Mg3SnO (space group Pm-3m); HSE; volume of the conventional unit cell (Z = 1): 82.14 Å³
BaY (space group P-6m2); HSE; volume of the conventional unit cell: 87.65 Å³; number of atoms in the cell: 2; volume per atom: 43.82 Å³
orthorhombic LiBH4; SCAN; volume of the conventional unit cell: 203.3 Å³; number of atoms in the cell: 24
Mg6LaZr (space group P4/mmm); BLYP; volume of the conventional unit cell: 197.9 Å³; number of formula units Z: 1